Computed values

Calculations on Ag2MnTi2S6 (P-31m, #162) with r2SCAN shifted to the HSE06 gap yield a refractive index at 589 nm (across c) of 3.60 and a refractive index at 589 nm (along c) of 4.08.